DFT results

Q: What does PBEsol give for orthorhombic Cd4HgTe5 (Imm2)?
A: The cell volume (20 atoms) is 684.5 Å³.

Task: estimate the PET-OMat-S (machine-learned potential) result for tetragonal Co2Pt2Ni4SiGe3 (I4mm).
Answer: cell volume 309.8 Å³ and number of formula units Z 2

Task: estimate the r2SCAN result for monoclinic Y6ZnSe2S3 (C2/m).
Answer: cell volume (Z = 2) 546.7 Å³ and volume per atom 22.78 Å³

Task: estimate the PET-OMat-S (machine-learned potential) result for cubic FeCo2Ge (Fm-3m).
Answer: cell volume (Z = 4) 188.7 Å³

Task: estimate the r2SCAN result for tetragonal LiBeP (P4/nmm).
Answer: cell volume (6 atoms) 78.12 Å³

Task: estimate the PBEsol result for trigonal Cd2HgS2Te (P3m1).
Answer: cell volume (Z = 1) 166.9 Å³

Q: What does PBEsol give for rhombohedral RbLaSe2 (R-3m)?
A: The cell volume (hexagonal axes, Z = 3) is 396.4 Å³.

Q: What does PBE give for tetragonal Y2AuIn (P4/mmm)?
A: The cell volume is 100.8 Å³ and the number of atoms in the cell is 4.

Q: What does GFN1-xTB (tight binding) give for SiSn (Fm-3m)?
A: The cell volume is 157.2 Å³ and the number of formula units Z is 4.

Task: estimate the GFN1-xTB (tight binding) result for rhombohedral Ge3SnC6 (R3m).
Answer: cell volume (hexagonal axes) 341.7 Å³, number of formula units Z 3 and volume per atom 11.39 Å³

Q: What does r²SCAN+rVV10 give for L12 YPd3 (Pm-3m)?
A: The cell volume (4 atoms) is 67.68 Å³.

Q: What does AM05 give for MgCu2GeSe4 (I-42m)?
A: The cell volume is 371.2 Å³ and the number of atoms in the cell is 16.